{"formula": "hexagonal C3 N1 Sc5", "sg": "P6_3mc, hexagonal", "case": "sheared by +1.5% between the [0001] and [1-100] axes", "xc": "r2SCAN", "lowest optical phonon frequency at Γ (imaginary shown as negative) [cm^-1]": 41.44}
{"formula": "rhombohedral Ag4 Ru1", "sg": "R-3m, rhombohedral", "xc": "MACE-MPA-0 (machine-learned potential)", "lowest optical phonon frequency at Γ (imaginary shown as negative) [cm^-1]": 38.41}
{"formula": "orthorhombic Cd1 Hg2 S1 Te3 Zn1", "sg": "Amm2, orthorhombic", "xc": "PET-OMat-S (machine-learned potential)", "lowest optical phonon frequency at Γ (imaginary shown as negative) [cm^-1]": 19.51}
{"formula": "cubic Ir1 Mo1 Nb1 Ti1", "sg": "F-43m, cubic", "xc": "PBEsol", "lowest optical phonon frequency at Γ (imaginary shown as negative) [cm^-1]": 182.4}
{"formula": "cubic Cu1 Mg1 Ni1 Zn1", "sg": "F-43m, cubic", "xc": "r2SCAN", "lowest optical phonon frequency at Γ (imaginary shown as negative) [cm^-1]": 139.2}
{"formula": "gamma-InSe", "case": "under 1.5 GPa", "xc": "r2SCAN+D3(BJ)", "lowest optical phonon frequency at Γ (imaginary shown as negative) [cm^-1]": 41.86}
{"formula": "MnFe2Co3", "sg": "P4/mmm", "case": "-2.4% biaxial strain in the (110) plane", "xc": "MACE-MPA-0 (machine-learned potential)", "lowest optical phonon frequency at Γ (imaginary shown as negative) [cm^-1]": 142.8}
{"formula": "SnGe", "sg": "P3m1", "case": "-0.75% biaxial strain in the (11-20) plane", "xc": "GFN1-xTB (tight binding)", "lowest optical phonon frequency at Γ (imaginary shown as negative) [cm^-1]": 26.12}
{"formula": "orthorhombic Mg1 Se2 Te2 Zn3", "sg": "Amm2, orthorhombic", "xc": "PET-OMAD-S (machine-learned potential)", "lowest optical phonon frequency at Γ (imaginary shown as negative) [cm^-1]": 41.36}
{"formula": "tetragonal Se1 Si1 Th1", "sg": "I4/mmm, tetragonal", "case": "sheared by +4.5% between the [110] and [001] axes", "xc": "PET-MAD-S 1.6 (machine-learned potential)", "lowest optical phonon frequency at Γ (imaginary shown as negative) [cm^-1]": -89.05}
{"formula": "cubic Ca1 F6 Na1 Rb2", "sg": "Fm-3m, cubic", "case": "under 3 GPa", "xc": "PET-OMAD-S (machine-learned potential)", "lowest optical phonon frequency at Γ (imaginary shown as negative) [cm^-1]": -89.97}
{"formula": "rhombohedral Hf2 N1 Zn1", "sg": "R-3m, rhombohedral", "case": "(0001) biaxial strain, ε = +2.4%", "xc": "PET-OMat-S (machine-learned potential)", "lowest optical phonon frequency at Γ (imaginary shown as negative) [cm^-1]": 103.0}
{"formula": "tetragonal In2 O5 Se1 Sr3", "sg": "P4/mmm, tetragonal", "case": "with the lattice vectors of Ba3In2O5Se", "xc": "HSE12s", "lowest optical phonon frequency at Γ (imaginary shown as negative) [cm^-1]": -95.17}
{"formula": "orthorhombic Cs1 O1", "sg": "Cmce, orthorhombic", "case": "ε_[010] = +0.75%, uniaxial", "xc": "PBEsol", "lowest optical phonon frequency at Γ (imaginary shown as negative) [cm^-1]": 35.56, "mean electronic dielectric constant ε∞": 3.386, "long-wavelength refractive index n∞ averaged over polarisation directions": 1.840}
{"formula": "hexagonal Cu3 Nb4", "sg": "P6/mmm, hexagonal", "xc": "HSE06", "lowest optical phonon frequency at Γ (imaginary shown as negative) [cm^-1]": 102.7}
{"formula": "orthorhombic Ag1 H1 Se1", "sg": "Aem2, orthorhombic", "case": "(100) biaxial strain, ε = +1%", "xc": "r2SCAN+D3(BJ)", "lowest optical phonon frequency at Γ (imaginary shown as negative) [cm^-1]": 48.15}
{"formula": "cubic BAs", "sg": "F-43m, cubic", "case": "(110) biaxial strain, ε = -1%", "xc": "HSE06", "lowest optical phonon frequency at Γ (imaginary shown as negative) [cm^-1]": 726.4}
{"formula": "tetragonal ordered GeAs0.25P0.75", "sg": "I4mm, tetragonal", "case": "under 6 GPa", "xc": "MACE-MPA-0 (machine-learned potential)", "lowest optical phonon frequency at Γ (imaginary shown as negative) [cm^-1]": 80.98}
{"formula": "TaTiN", "sg": "P4/nmm", "xc": "MACE-MPA-0 (machine-learned potential)", "lowest optical phonon frequency at Γ (imaginary shown as negative) [cm^-1]": 64.55}
{"formula": "tetragonal Cd1 Ge1 In2 N4", "sg": "I-42m, tetragonal", "xc": "r2SCAN", "lowest optical phonon frequency at Γ (imaginary shown as negative) [cm^-1]": 116.7}
{"formula": "orthorhombic I3 Rb2 Tl1", "sg": "Immm, orthorhombic", "case": "(001) biaxial strain, ε = +0.75%", "xc": "r2SCAN", "lowest optical phonon frequency at Γ (imaginary shown as negative) [cm^-1]": 20.74}
{"formula": "Ta5Pd", "sg": "C2/m", "xc": "EAM (force field)", "lowest optical phonon frequency at Γ (imaginary shown as negative) [cm^-1]": 71.11}
{"formula": "In3Al3As5Sb", "sg": "P3m1", "xc": "PET-MAD-S 1.6 (machine-learned potential)", "lowest optical phonon frequency at Γ (imaginary shown as negative) [cm^-1]": 29.50}
{"formula": "GeTe2", "sg": "I4/mmm", "xc": "r2SCAN+rVV10", "lowest optical phonon frequency at Γ (imaginary shown as negative) [cm^-1]": -83.11}